Simulation summary

Si(110) [Fd-3m]/AlP(110) [F-43m] junction / r²SCAN+rVV10 / work per unit area to separate the interface into two free surfaces 2.73 J/m² / minimum distance across the interface d_min 2.29 Å / potential step due to the interface dipole 0.402 eV
ZnAl2Se2S2 (space group C2) / r²SCAN+rVV10 / atomic volume 22 A^3/atom
SrCu2(BO3)2 (space group I-42m) / r²SCAN+U / θCW -54 K
Sc3InN(100) [Pm-3m]/BaMg2As2(10-11) [P-3m1] junction / r²SCAN+rVV10 / minimum distance across the interface d_min 2.15 Å / potential step due to the interface dipole 0.86 eV
FeO (space group C2/c) / r²SCAN+U / specific heat c at T = 300 K 0.595 J/(g K)
LaCuGe3 (space group I4mm) / HSE / atomic volume 20 A^3/atom
ThAuSi (space group P-6m2) / r²SCAN / L* value 73 / a* -2 / b* 2 / CIELAB chroma C* 3
TiCoRhGe (space group F-43m) / r²SCAN / atomic volume 13 A^3/atom
CdBiSeS (space group R3m) / TPSS (remark: doubtful: it includes the strain energy of another functional's geometry) / formation energy per atom -0.3 eV per atom
RuBi4I2 (space group I4/m), CB electrons / HSE06 + spin-orbit coupling / thermoelectric power (TEP) at 300 K with doping of 1e+18 per cubic centimetre -492 uV/K / thermoelectric power (TEP) at 300 K with doping of 1e+19 per cubic centimetre -302 uV/K / thermoelectric power (TEP) at 300 K with doping of 1e+20 per cubic centimetre -154 uV/K / thermoelectric power (TEP) at 300 K with doping of 1e+21 per cubic centimetre -36 uV/K
BaSrAg2SbAs (space group C2/m) / r²SCAN / direction-averaged hole mass mh (harmonic mean) 0.074 mₑ / energy relative to the composition-weighted average of BaSrAg2Sb2 and BaSrAg2As2 in their P-3m1 forms 10.25 meV/atom
AlSnSbO6 (space group P-31c) / r²SCAN with HSE06 band edges / p-type limit of EF − EV 2.04 eV / n-type doping limit (E_CBM − EF) -0.37 eV
Bi2Si3O9 (space group P63/m), H_i center, growth conditions giving the lowest defect formation energy / r²SCAN with HSE06 band edges / E_f(q = +1, EF = E_VBM) -1.65 eV / E_f(q = -1, EF = E_VBM) 5.45 eV
CaLaIr3Rh (space group R-3m) / LAK / N(E) within ~0.4 eV of EF 0.737 states/eV per atom
YNiGe2 (space group Cmcm) / r²SCAN / √⟨v_F²⟩ 5.82 10⁵ m/s / unscreened plasma frequency along a 4.99 eV / intraband plasma frequency for b-axis polarisation 3.52 eV / Drude plasma frequency for E ∥ c 4.83 eV
Sr2RuCuSi2 (space group P-4m2) / WC / N(E) within ~0.2 eV of EF 0.553 states/eV per atom
Rb2LiLa(BO3)2 (space group P21/c), 300 K / r²SCAN / cubic force at classical thermal amplitudes (% of harmonic) 16
BaSrCa2Zn (space group P4/mmm) / r²SCAN / C11 32.1 GPa / C12 10.3 GPa / C13 9.3 GPa / C33 32.7 GPa / C44 8.5 GPa / C66 9.5 GPa
YPSe3S (space group P-1) / r²SCAN+rVV10 / shortest P–S bond length 2.01 Å / shortest P–Se bond length 2.22 Å / shortest Y–S bond length 2.72 Å
Pd3Ge (space group Cmcm) / r²SCAN / K0 162 GPa
Ni2Rh4Pt3 (space group C2/m) / r²SCAN / absolute local spin moment on Ni including SOC 1.04 μ_B / absolute local spin moment on Pt including SOC 0.28 μ_B / total spin moment M_spin with spin–orbit coupling (SOC) 5.36 μB per formula unit
Rb3NpO4(OH)2·H2O (space group P21/c) / r²SCAN + spin-orbit coupling / band gap Eg including spin-orbit coupling (r2SCAN) 1.46 eV
CuTcO4 (space group Cmcm) / HSE / calculated VBM–CBM gap 1.0 eV
La2FeRuGe2 (space group P-4m2), (1,1) superlattice / r²SCAN / K0 70 GPa
VRh (space group Cmmm), -0.8% [001] uniaxial strain / r²SCAN / min. optical phonon freq. at Γ (imag. as negative) 142.5 cm⁻¹
Sr5Ge2Sb2 (space group Cmce) / r²SCAN+rVV10 / magnetization M 0.0 Bohr magnetons per atom
aragonite-type EuCO3 / r²SCAN / shortest C–O bond length 1.29 Å / shortest Eu–O bond length 2.55 Å
YbAm2NbO6 (space group P21/c) / r²SCAN / 5d orbital population per Yb atom (occupied states) 1.0 / band center ε_5d − E_VBM of occupied Yb states -5.51 eV / 4f orbital population per Yb atom (occupied states) 13.4 / band center ε_4f − E_VBM of occupied Yb states -1.13 eV / 6d orbital population per Am atom (occupied states) 1.0 / band center ε_6d − E_VBM of occupied Am states -5.42 eV
BClBrI (space group P21/m), P = 2 GPa / HSE06+D3 / min. optical phonon freq. at Γ (imag. as negative) 29.61 cm⁻¹
FeSc2SnO6 (space group P1), 300 K / r²SCAN+U / κL 8.6 W m⁻¹ K⁻¹ / lattice thermal conductivity κl in the absence of isotopic disorder 8.7 W m⁻¹ K⁻¹ / lattice thermal conductivity κL for 100 nm grains 5.2 W m⁻¹ K⁻¹ / lattice thermal diffusivity 3.1 mm²/s / isochoric heat capacity per unit volume 2.75 MJ/(m³ K) / mode-heat-capacity-weighted average anharmonic linewidth as a percentage of frequency 1.7
GaSb0.4375As0.5625/In0.125Al0.1875Ga0.6875As heterostructure on a (001) GaAs substrate / HSE06 + spin-orbit coupling / CBO (In0.125Al0.1875Ga0.6875As − GaSb0.4375As0.5625) -0.123 eV / VBO (GaSb0.4375As0.5625 − In0.125Al0.1875Ga0.6875As) 0.640 eV / calculated band gap Eg of GaSb0.4375As0.5625 0.866 eV / calculated band gap Eg of In0.125Al0.1875Ga0.6875As 1.384 eV
ScPd2Al2 (space group C2/m) / r²SCAN / average interband ε₂ between 800 and 2500 nm 26